DFT results

| formula | space group | system | method | remark | result |
|---|---|---|---|---|---|
| amorphous TiO2 | - | Ti vacancy | DFT-HSE06 | this method missed its lab check; a learned potential made the glass | standard deviation of the vertical -3 → -4 trap level above the valence band edge, taken over sites 0.42 eV |
| CoGeMoSe6 | Pca2_1, no. 29 | - | r2SCAN+rVV10 | - | density ρ 5.54 g cm⁻³; energy relative to competing phases 102 meV per atom; cohesive energy 3.84 eV atom⁻¹; DOS at the Fermi level 0.10 per eV per atom |
| Ho3Au3Sb4 | I-43d | at 300 K | DFT-r2SCAN | - | median mean free path Λ of thermal energy carriers 39 nm; κ-weighted median phonon speed 1.8 km s⁻¹; τ_median of heat-conducting phonons 24 ps |
| VNi3Zn2 | P4/mmm, no. 123 | - | DFT-r2SCAN | - | CIE L* 82; CIELAB a* 0.00; b* 5; chroma C* 5 |
| FeSiB (001) surface | C2/m, no. 12 | terminated by Si over Fe | DFT-r2SCAN | - | displacement of surface silicon atoms away from the middle of the slab -0.04 Å |
| Fe3Ir | Fm-3m | - | r2SCAN + SOC | - | Ir orbital moment for magnetization along the a axis 0.079 μB |
| Sr3Pd3Ga2Sn | Ima2 | - | DFT-r2SCAN | - | density ρ 6.742 g cm⁻³; mean NN distance 2.898 Å; a 8.736 Å; b-axis length 12.87 Å; c lattice constant 7.363 Å |
| K2Na2OSe | P4mm | +1.6% biaxial strain in the (100) plane | DD-r2SCANH | - | calculated direct band gap 3.968 eV |
| 4H-SiC | - | C_Si-Cl_C | DFT-HSE06 | C_Si–Cl_C can rearrange into a lower defect | spin magnetic moment in the +3 charge state 0 μB; spin magnetic moment in the +2 charge state 1 μB; spin magnetic moment in the +1 charge state 0 μB; spin magnetic moment in the 0 charge state 1 μB |
| Co3NiP4 | Pm | - | DFT-r2SCAN | - | Co 3d PDOS at EF (states/eV/Co atom) 0.69; Ni 3d PDOS at EF (states/eV/Ni atom) 0.47; P 3p PDOS at EF (states/eV/P atom) 0.22 |
| HfNbO4 | P2_1/c, no. 14 | - | DFT-r2SCAN | - | largest magnetic moment from the spin density integrated over an atomic sphere 0.46 μB; ΔE (lowest non-altermagnetic order minus lowest altermagnetic order) -19 meV per magnetic atom |
| BaSrGe3 | C2/c, no. 15 | - | DFT-PBEsol | - | density of states N(E) averaged over approximately EF ± 0.4 eV 0.501 states/eV per atom |
| Cs2Ac2ZrSe6 | C2/m, no. 12 | Mg_Ac, growth conditions most conducive to defect formation | r2SCAN+rVV10 with HSE06 band edges | - | defect formation energy at the valence band maximum (q = +3) -0.22 eV; defect formation energy at the valence band maximum (q = +2) 0.18 eV; defect formation energy at the valence band maximum (q = +1) 0.38 eV; defect formation energy at the valence band maximum (q = 0) 0.96 eV; defect formation energy at the valence band maximum (q = -1) 2.02 eV |
| Ta3CSe3 | R-3 | - | r2SCAN+rVV10 | metallic, and in good metals electrons carry most of the heat | B/G ratio 1.92; P-wave velocity VP 3.26 km s⁻¹; shear-wave speed cs 1.81 km s⁻¹; Debye-averaged speed of sound 2.02 km s⁻¹; θ_Debye 227 K; lower limit of lattice thermal conductivity 0.55 W/(m K) |
| SrIr2Si2 | I4/mmm, no. 139 | - | DFT-r2SCAN | - | Fermi-level density of states g(EF) in the presence of SOC 0.24 per eV per atom |
| InGa3BNP4 | Cm, no. 8 | - | PET-OMAD-S (machine-learned potential) | - | V/N 17 A^3/atom |
| TeS | P3_221, no. 154 | - | r2SCAN+D4 | - | V/N 29 A^3/atom |
| Mo3WC4 | Cm | - | optB86b-vdW | doubtful: it includes the strain energy of another functional's geometry | formation energy from the elements 0.2 eV atom⁻¹ |
| ordered Ga0.5Al0.5S | P-6m2, no. 187 | - | vdW-DF2 | without LO-TO splitting | top zone-centre optical mode 464 1/cm |
| BeCu2GeS4 | I-4 | -0.5% biaxial strain in the (001) plane | DFT-HSE06 | - | calculated bandgap 2.4 eV |
| Y4SnPTe2 | P2/m, no. 10 | ordered, space group P2/m, 46% unlike pairs | MACE-MPA-0 (machine-learned potential) | - | V/N 28 A^3/atom |
| orthorhombic GeAsSe (001) on top of tetragonal HgI2 (001) | - | - | r2SCAN+rVV10 | - | work of separation (WoS) 0.19 J/m^2; d_min (film–substrate) 3.73 Å; potential step due to the interface dipole -0.09 eV |
| CdGeSe | P3m1, no. 156 | - | rev-vdW-DF2 | - | formation energy from the elements -0.1 eV atom⁻¹ |
| SrGaAlS4 | P4/nbm, no. 125 | Al_Ga, growth conditions most conducive to defect formation | r2SCAN with HSE06 band edges | - | ΔHf (EF = E_VBM + Eg/2) -0.06 eV |
| SnTe | Pnma | temperature: 600, bands: hse06, carriers: electrons, doping: 19 | AMSET without the carriers' screening of phonons (r2SCAN's bands fitted to HSE06's, with spin-orbit coupling) | - | electron POP scattering rate at 600 K (undoped crystal) 58.8 per ps; Seebeck coefficient calculated with AMSET at 600 K and an electron concentration of 10¹⁹ cm⁻³ -285 μV K⁻¹ |
| HgZn3S3Se | R3m | (11-20) surface, 9.8 Å film | DFT-HSE06 | - | CBM depth below vacuum 3.9 eV |
| NiGa5 | I4/mcm, no. 140 | - | DFT-r2SCAN | - | per cent change in a-axis length for a unit-cell volume change of 1 per cent 0.40; linear strain along c (%) per 1% increase in volume 0.20 |
| Co6Ge2Si | Amm2, no. 38 | - | DFT-PBEsol | - | 300 K current-weighted mean free path of conduction electrons 1.6 nm; magnitude of the current spin polarization 0.0 % |
| HgSbAs | R3m, no. 160 | - | r2SCAN+rVV10 | - | worst-axis ρ0λ 55.9 ×10⁻¹⁶ Ω m² |
| Au3VS3Te | R3m, no. 160 | - | SevenNet-l3i5 (machine-learned potential) | - | min. optical phonon freq. at Γ (imag. as negative) -28.04 1/cm |
| K3WF8 | Cmc2_1, no. 36 | - | r2SCAN+U | - | distance to the convex hull 0.0 meV per atom; density ρ 4.11 g cm⁻³ |
| Ba8Zr3Sb4O24 | Cmmm | - | DFT-r2SCAN | - | magnetization M 0.0 μB per atom |